[r2SCAN with spin–orbit coupling] germanium ditelluride (I-42d) (remark: The undoped crystal's own electrons and holes change the coefficient by 10 μV/K or more up to 10¹⁹ per cm³ at 600 K and up to 10²⁰ at 900 K, and the second set's often at heavier doping and lower temperature too. Those values, of which some even have their sign reversed, hang on the gap, and on giving electrons and holes the same relaxation time. r2SCAN usually makes a gap too narrow. HSE06 gives these bands a gap of 0.61 eV): undoped Seebeck coefficient at room temperature = -26 μV K⁻¹, undoped Seebeck coefficient at 600 K = -38 μV K⁻¹, undoped Seebeck coefficient at 900 K = -33 μV K⁻¹
[r²SCAN] Ag3Au2Ga3 (Cmcm): DOS at the Fermi level (SOC included) = 0.26 per eV per atom
[r²SCAN] SrHfO3 (Pnma): thermal pressure coefficient along the a axis at room temperature = 2.8 MPa/K, compressive thermal stress along b per unit temperature rise in a fixed cell at room temperature = 4.2 MPa/K, thermal pressure coefficient along the c axis at room temperature = 4.6 MPa/K
[r2SCAN+rVV10 shifted to the HSE06 gap] SrAgSBr (R-3m): optical absorption edge at 1 μm⁻¹ (direct transitions only) = 2.79 eV, theoretical excess of the optical onset over the energy gap = 0.04 eV, optical absorption edge at 10 μm⁻¹ (direct transitions only) = 4.11 eV, direct absorption coefficient at 589 nm = 0.00 per μm, maximum theoretical PV efficiency for a 0.5-micrometer-thick absorber (direct absorption only) = 7.1 %
[r2SCAN+U] MnTi(PO4)2 (R3): ab-plane hole mass = 43 m_0
[r2SCAN+rVV10] V4MoSe9S (R3m): logarithmic volume derivative of the magnetic moment = 0.48, inverse volume compressibility = 34.3 GPa
[r2SCAN with HSE06 band edges] SrBi2O6 (P-31m), V_Bi defect: zero-phonon line energy E_ZPL for capture of an electron by the defect with charge +3 = 1.74 eV, lattice reorganization energy λ (e⁻ capture, initial q = +3) = 0.62 eV, average phonon energy for electron capture in charge state +3 = 48 meV, S (Huang–Rhys, lower bound) for e⁻ capture at q = +3 = 12.9, classical electron capture barrier ΔE_b (initial charge +3) = 0.50 eV, emission peak energy for radiative electron capture in charge state +3 = 1.12 eV
[r²SCAN] Y2Ru3Ir (P63/mmc) (remark: metallic, and in good metals electrons carry most of the heat): K/G = 3.24, longitudinal elastic wave velocity (v_l) = 5.02 km s⁻¹, v_t = 2.34 km s⁻¹, average sound speed v_avg = 2.64 km s⁻¹, Debye characteristic temperature = 302 K, minimal lattice thermal conductivity (k_min) = 0.80 W m⁻¹ K⁻¹
[r²SCAN] Y substituting for Ti at the Ti5Si3(10-11)/Si(001) interface, 0.56×10¹⁴/cm² (remark: an idealized interface; this method failed its lab check): electron barrier change due to interface doping, Φ_Bn(doped) − Φ_Bn(clean) = -0.01 eV
[PET-MAD-S 1.6 (machine-learned potential)] Zr3NbCN3 (Amm2): G_Hill = 142.4 GPa, Young's modulus E in the Hill approximation = 351.7 GPa, Poisson's ratio (Voigt–Reuss–Hill average) = 0.234, longitudinal wave speed c_L in a polycrystal = 7.524 km s⁻¹, aggregate shear-wave velocity V_S = 4.432 km s⁻¹, Debye temperature from elastic wave velocities = 638.0 K
[r²SCAN] Ba3Pd2ScO9 (P-3m1): average Bader charge of Ba = 1.59 e, average Bader charge of Pd = 1.57 e, average Bader charge of Sc = 2.07 e, average Bader charge of O = -1.11 e
[r2SCAN+rVV10] C12H6N18ORb2 (C2/c): modulus of elasticity in shear = 7.0 GPa, elastic modulus (E) = 18.7 GPa, negative ratio of transverse to axial strain = 0.35, density ρ = 1.97 g/cm3, inverse volume compressibility = 18.0 GPa, A_U = 3.6
[r2SCAN with spin–orbit coupling] NaSi3BO8 (P-1), holes (remark: The holes are so heavy that they may hop rather than move in bands, which the calculation assumes): S at carrier concentration 1e+18 cm⁻³ and T = 600 K = 801 μV K⁻¹, S at carrier concentration 1e+19 cm⁻³ and T = 600 K = 603 μV K⁻¹, S at carrier concentration 1e+20 cm⁻³ and T = 600 K = 405 μV K⁻¹, S at carrier concentration 1e+21 cm⁻³ and T = 600 K = 208 μV K⁻¹
[HSE] AgZn2AlTe4 (I-42m), Al_Zn defect (remark: further charges may be stable): (-1/+1) transition level above the valence band = 1.99 eV, (-1/+1) transition level below the conduction band = 0.08 eV
[r2SCAN+U] CaLa2CoO6 (P-1): mean Ca Bader volume = 10.3 Å^3, mean La Bader volume = 18.3 Å^3, mean Co Bader volume = 6.6 Å^3, mean O Bader volume = 12.4 Å^3
[r²SCAN] yttrium oxyselenide (P-3m1), biaxially strained by +3.6% in the (0001) plane: out-of-plane strain ε_⊥ for the (0001) orientation = -2.504 %
[r²SCAN] Sc3Mg7 (C2/m): bare intraband plasma frequency ħω_p = 3.28 eV, minimum unscreened plasma energy over polarizations = 2.87 eV, lowest bulk plasmon energy = 11.58 eV, localized surface plasmon resonance quality factor −ε_1/ε_2 at 633 nm = 0.42, solar absorptivity of the opaque material = 36 %, visible transmittance T_vis at a film thickness of 10 nm = 27 %
[GGA-PBEsol] YSbS3 (P21/m), (010)-oriented surface, 6.1 Å thick: γ_surf = 0.67 J/m2
[r²SCAN] ordered Mo0.5W0.5N (P-6m2), 2/2 superlattice: density of states N(E) averaged over approximately E_F ± 0.4 eV = 0.530 states/eV per atom
[HSE] Ba3Ga3N5 (C2/c), (001)-oriented surface, outermost layer a half layer of Ba, subsurface N, from the bulk band edges (remark: The ionisation energy lies outside the usual range, so it may be wrong): E_vac − E_CBM = -0.62 eV
[GFN1-xTB (tight binding)] Al7P6Sb (Cm): cell volume per atom = 21.8 Å^3/atom
[r2SCAN+rVV10 with HSE06 band edges] GaPoBr (P21/c), Mg_Ga defect, under the most favorable growth conditions for the defect (remark: further charges may be stable): defect formation energy at the valence band maximum (q = 0) = 1.74 eV, defect formation energy at the valence band maximum (q = -1) = 2.63 eV
[r2SCAN+U] Sr2NiSbO6 (I4/m): N_V (300 K) = 1.6e+19 per cm³, separation of the two highest valence bands in the VBM spin channel = 0.13 eV, absolute VBM↑–VBM↓ separation = 0.23 eV
[HSE06, as a correction to r2SCAN+rVV10] Ag2HgSiSe4 (I-4), (001)-oriented surface (remark: from the mean of two faces 0.9 eV apart; a learned potential puts a cut that couldn't be used 0.13 J/m² lower): surface HSE06 ionization potential = 5.31 eV, surface hybrid-functional (HSE06) electron affinity at the most stable facet = 3.88 eV
[r²SCAN] SnSi2 (I4/mmm): theoretical band-gap energy = 0.00 eV
[r²SCAN] Sr3Al2Si2 (Immm), (011)-oriented surface, outermost layer Sr, subsurface Si and, on the other side, outermost layer Sr, subsurface Sr and Si: mean surface excess energy per unit area = 0.90 J/m2, isotropic part of the mean tensile surface stress = 0.4 N/m
[r²SCAN] Sc2Ni3Zn (P63/mmc): real relative permittivity (n² − k²) at 633 nm = -13, Im(ε) at 633 nm = 26
[GGA-PBEsol] ZnAlBO4 (I-4), biaxially strained by +1.6% in the (001) plane: minimum optical phonon frequency ω_min at the Γ point (imaginary modes negative) = 175.0 cm-1, ⟨ε_∞⟩ = 3.205, static refractive index n(0) averaged over directions = 1.790, extraordinary minus ordinary refractive index = -0.014
[r2SCAN shifted to the HSE06 gap] NaPaGeO5 (C2/c): refractive index n (λ → ∞) = 1.78, clamped-ion dielectric permittivity ε(∞) = 3.17, real refractive index (589 nm) = 1.81, long-wavelength Δn = 0.056, double refraction for 589 nm light = 0.061, Abbe number = 43
[r2SCAN+rVV10] Zr3Al3C5(0001)/Ga2AsP(100) [zincblende (110)] interface: minimum interfacial distance = 2.36 Å, dipole-induced potential shift at the interface = -1.63 eV
[r²SCAN] CuAu4Al2 (R-3m): bulk modulus B = 132 GPa
[HSE] In2SnO5 (Cmcm), Cl_O defect, 8f site at (0, 0.05, 0.12): (0/+1) donor level above the valence band = 2.89 eV, (0/+1) donor level below the conduction band = 0.03 eV